Simulation summary

Calculations on sulvanite-type VCu₃Te₄ (space group No. 215) (elements: metals) with r2SCAN+rVV10 yield an energy of the cheapest swap of two unlike atoms of 2.25 eV.

Calculations on orthorhombic IrY₂Si (space group No. 38) with r²SCAN yield an energy of the cheapest swap of two unlike atoms of 0.61 eV.

With r²SCAN, we obtain for rock-salt PbPo an energy of the cheapest swap of two unlike atoms of 2.04 eV.

With r²SCAN, we obtain for MnGa4 (space group Im-3m) (elements: metals) an energy of the cheapest swap of two unlike atoms of 3.84 eV.

Calculations on cubic BaGe₂ (space group No. 212) (elements: metals) with r²SCAN yield an energy of the cheapest swap of two unlike atoms of 3.37 eV.

Calculations on orthorhombic ZrCuKTeSe₂ (space group No. 63) (elements: metals) with r²SCAN yield an energy of the cheapest swap of two unlike atoms of 2.02 eV.